Simulation summary

According to r2SCAN+U, quasi-harmonic to first order, at constant pressure, with the electrons' part, if any, Cr2Mn3Ge3O12 in No. 230 has a heat capacity at constant pressure at room temperature (r2SCAN+U) of 378 J/(mol K).
According to r2SCAN+U, quasi-harmonic to first order, at constant pressure, with the electrons' part, if any, TiFe3Bi3SrO12 in No. 146 has a heat capacity at constant pressure at room temperature (r2SCAN+U) of 410 J/(mol K).
At the r2SCAN+U, quasi-harmonic to first order, at constant pressure, with the electrons' part, if any level, Li2VO3 in C2/m shows a heat capacity at constant pressure at room temperature (r2SCAN+U) of 115.2 J/(mol K).
At the r2SCAN+U, quasi-harmonic to first order, at constant pressure, with the electrons' part, if any level, Mg3VO4 in P2/c shows a heat capacity at constant pressure at room temperature (r2SCAN+U) of 152.8 J/(mol K).